Calculated properties

GGA-PBEsol gives Ga$_2$SbS$_4$ in I4/m (+0.8% biaxial strain in the (001) plane) (remark: doubtful: a missing or small moment may come from starting with too little spin, or none) a DOS within ~0.2 eV of E$_F$ of 0.599 states/eV per atom.
r²SCAN gives MnIn$_4$ in Im$\bar{3}$m an E$_{form}$ of 0.0 eV/atom.
r²SCAN+rVV10 predicts that Ni$_{11}$Ge$_2$Te$_4$ in P4mm has a magnetic moment of 0.0 μB per atom.
r²SCAN+rVV10 gives Zn$_3$Al$_2$Te$_6$ in C2 an E$_{form}$ of -0.5 eV/atom.
PET-OMAD-S (machine-learned potential) gives InBPAs in P3m1 an elastic constant C$_{44}$ of 37.44 GPa, a ν$_{VRH}$ of 0.266, an estimated Vickers hardness (empirical correlation) of 6.511 GPa, an isotropic aggregate V$_P$ of 5.180 km s⁻¹, a transverse wave speed c$_T$ in a polycrystalline solid of 2.924 km s⁻¹ and a Debye temperature from elastic constants of 362.5 K.
r²SCAN+rVV10 gives a chemically disordered alloy of Al$_{0.054}$B$_{0.946}$N in P6$_3$/mmc (remark: The cell didn't keep the structure that is given, since its atoms moved up to 1.0 Å from their sites, so its values are those of a distorted form) a mixing energy of 61.5 meV atom⁻¹, an interaction parameter Ω of 2.425 eV per shared site, a density of 2.37 g/cm^3 and an excess volume relative to Vegard's law of 0.4 %.
PET-OMat-S (machine-learned potential) gives NbV$_2$ in Fd$\bar{3}$m a lowest optical-branch frequency at the BZ center (negative for an imaginary mode) of 192.4 cm-1.
MACE-MPA-0 (machine-learned potential) gives LuTaS4 in P2/c an incompressibility of 69 GPa.
r²SCAN gives Pd$_6$PtAu in P4/mmm (remark: metallic, and in good metals electrons carry most of the heat) a B/G ratio of 3.62, a compressional wave velocity of 4.30 km s⁻¹, a transverse acoustic velocity of 1.93 km s⁻¹, an average acoustic velocity of 2.18 km s⁻¹, a Debye temperature θ$_D$ of 261 K and an amorphous limit of the lattice thermal conductivity of 0.74 W/mK.
r²SCAN gives Sc$_2$Hf$_2$Co$_3$ in R$\bar{3}$m an AFM ordering temperature (T$_N$) of 178 K.
r²SCAN with HSE06 band edges gives substitutional Er on the Ba site (ErBa) in dibarium silicide in Pnma (site 4c at 0.15 0.25 0.58, in the growth that favours it most) (remark: further charges may be stable) a formation energy (E$_F$ = E$_g$/2) of 0.11 eV.
r²SCAN+rVV10 gives Hf$_2$TiS$_6$ in C2/m a hole density-of-states effective mass of 2.8 mₑ, an effective valence band density of states (300 K) of 1.2e+20 cm^-3 and an energy spacing of the two uppermost valence bands of 0.00 eV.
r²SCAN+rVV10 gives R-3m PtCoO2(01-12) on I41/amd YPO4(100) (remark: this method failed a lab check: work of separation) an ideal work of separation (W$_{sep}$) of 1.36 J/m2.
PET-MAD-S 1.6 (machine-learned potential) gives Ba$_2$N$_2$Br in C2/c (-1.6% uniaxial strain along [100]) a strain energy per atom of 0.813 meV atom⁻¹ and a uniaxial stress (tension positive) of -0.641 GPa.
r²SCAN+rVV10 predicts that CaCeBi in I4/mmm has a cohesion energy of 3.89 eV/atom, a density of 6.86 g/cm^3 and a formation energy E$_f$ calculated with spin–orbit coupling (SOC) of -0.827 eV/atom.
r²SCAN gives KIrF5 in C2/c a maximum local spin magnetic moment μ$_{spin}$ within a sphere of 0.49 Bohr magnetons and a min E(other magnetic orders) − min E(altermagnetic orders) of -0.6 meV per magnetic atom.
r²SCAN gives iridium(III) sulfide in R$\bar{3}$c a Frohlich constant for electrons of 0.056, a stabilisation energy of the electron polaron of 2.6 meV, a polaronic electron mass of 1.2 mₑ and an average LO phonon energy of 46 meV.
r²SCAN + SOC predicts that Cs$_2$TcBr$_2$Cl$_4$ in C2/m has a μ$_{orb}$ of Cl (spins ∥ [−0.35 0 1]) of 0.002 Bohr magnetons and an orbital magnetic moment of chlorine with spins along the b axis of 0.002 Bohr magnetons.
HSE06 predicts that the Ti–Al complex (TiSi–AlSi) in beta-silicon nitride in P6$_3$/m has a (0/-) level relative to the valence band maximum of 0.55 eV, a (0/-) level's depth below the conduction band minimum of 5.23 eV, a (-/2-) level relative to the valence band maximum of 4.31 eV and a (-/2-) level's depth below the conduction band minimum of 1.47 eV.
r²SCAN predicts that V$_5$Ir in Cmmm has a total DOS at the Fermi energy calculated with SOC of 0.68 per eV per atom and a cohesion energy calculated with SO coupling of 5.28 eV/atom.
HSE06 gives AsS2 in C2 a calculated energy band gap of 2.5 eV.
r²SCAN gives Cr$_2$ZrSe$_4$ in C2/m a modulus of elasticity in shear of 36.8 GPa, an E of 93.7 GPa, a Poisson's ratio ν of 0.27, a density of 5.62 g/cm^3, a bulk modulus of 68.3 GPa and a universal anisotropy of 0.30.
r²SCAN + SOC predicts that conduction electrons in SrHf(AsO$_4$)$_2$ in C2/m has a maximum PF/τ at 300 K of 10 ×10¹⁰ W/(m K² s), a maximum PF/τ at 600 K of 22 ×10¹⁰ W/(m K² s) and a maximum PF/τ at 900 K of 33 ×10¹⁰ W/(m K² s).
r²SCAN gives MgAlF$_5$ in P2$_1$2$_1$2$_1$ a mean Bader basin volume V$_{Bader}$ of Mg of 4.6 Å^3, a mean Bader basin volume V$_{Bader}$ of Al of 3.1 Å^3 and a mean Bader basin volume V$_{Bader}$ of F of 13.2 Å^3.
HSE06 gives Bi(AsF$_6$)F$_2$ in P2$_1$/m a calculated energy band gap of 6.2 eV.
SOGGA gives Pb$_7$SnS$_8$ in Fm$\bar{3}$m (remark: without LO-TO splitting) a maximum zone-center phonon frequency (no LO-TO splitting) of 238 cm-1.
r²SCAN+U and HSE06 gives CaMn$_2$O$_4$ in Pbcm an ion-clamped dielectric constant of 4.81, an ionic part of the relative permittivity of 10.1, a refractive index n of 2.19, a refractive index anisotropy (Δn) of 0.120, a R (below E$_g$) of 0.140 and an α$_{el}$ of 10.2 Å³ per formula unit. Measurements on it find a refractive index of 2.42 (marokite, single crystal, at 589 nm, greatest principal value, approximate value).
r²SCAN predicts that GdZnPO in R$\bar{3}$m has a calculated energy band gap of 1.5 eV.
LDA gives RbKPtC$_2$ in P3m1 an E$_{form}$ of 0.0 eV/atom.
PBE0 gives Mg on B's site next to N on B's site in h-BN in P63/mmc a pairing energy ((Mg$_\text{B}$-N$_\text{B}$) (q = +2) formed from Mg$_\text{B}$ (q = +1) + N$_\text{B}$ (q = +1), energy cost of separating the pair) of 1.34 eV, a pairing energy ((Mg$_\text{B}$-N$_\text{B}$) (q = +1) formed from Mg$_\text{B}$ (q = 0) + N$_\text{B}$ (q = +1), energy cost of separating the pair) of 2.06 eV, a pairing energy ((Mg$_\text{B}$-N$_\text{B}$) (q = 0) formed from Mg$_\text{B}$ (q = -1) + N$_\text{B}$ (q = +1), energy cost of separating the pair) of 2.04 eV and a pairing energy ((Mg$_\text{B}$-N$_\text{B}$) (q = -1) formed from Mg$_\text{B}$ (q = -1) + N$_\text{B}$ (q = 0), energy cost of separating the pair) of 0.53 eV.
r²SCAN predicts that Co$_5$RhPt$_2$ in P3m1 has a volume of 13 Å³ per atom.
HSE06 gives Sr$_2$CoFeO$_6$ in Cmmm a largest absolute integrated magnetization in any Fe atomic sphere of 3.32 Bohr magnetons, a largest absolute integrated magnetization in any Co atomic sphere of 2.65 Bohr magnetons and a largest absolute integrated magnetization in any O atomic sphere of 0.15 Bohr magnetons.